First-principles data

r2SCAN predicts that bertrandite Be4Si2O7(OH)2 has a theoretical band gap of the nonpolar reference structure of 5.75 eV.